compound, space group, theory, remark, result
barium gold phosphide BaAuP, "P63/mmc, hexagonal", r²SCAN, -, unit-cell volume 154.8 Å³; number of formula units Z 2
cesium manganese sulfide Cs2MnS2, "Ibam, orthorhombic", r²SCAN+rVV10, -, unit-cell volume (Z = 4) 638.2 Å³
intermetallic Au2Al, "P-62m, hexagonal", PET-OMAD-S (machine-learned potential), doubtful: it relaxed to a cell whose proportions differ from the given one's by over 8%, unit-cell volume 146.0 Å³; number of atoms in the cell 9
intermetallic Co9PtNi2, "P4/mmm, tetragonal", GGA-PBEsol, -, unit-cell volume 129.7 Å³; number of atoms in the cell 12
indium gallium aluminum phosphide In2Ga2AlP5, "R3m, rhombohedral", r²SCAN, -, unit-cell volume (hexagonal axes) 673.8 Å³; number of formula units Z 3
ZrPt2S2Se4, Cm, r²SCAN+D3(BJ), -, unit-cell volume 393.5 Å³; number of atoms in the cell 18; volume per atom 21.86 Å³
intermetallic Ti2Rh2CoNi3, "Fmmm, orthorhombic", r²SCAN, -, unit-cell volume 396.9 Å³; number of atoms in the cell 32
LiC2O2, "C2/m, monoclinic", HSE, -, unit-cell volume (20 atoms) 224.9 Å³; volume per atom 11.25 Å³